DFT-LDA run on RuAgO₃ (space group Fd3̄m, no. 227) finished: unit cell volume (80 atoms) = 966.5 Å³